ordered Mg₀.₄Cd₀.₆Se (space group R3̄m) was studied in PET-OMAD-S (machine-learned potential), where its lowest zone-centre optic mode frequency (negative when imaginary) equals 42.29 1/cm. Zn₅MgSiO₈ (space group Immm) (in the unit cell of Zn₅CdSiO₈) was studied in PBEsol, where its calculated lowest direct band-gap energy E_dir equals 1.306 eV.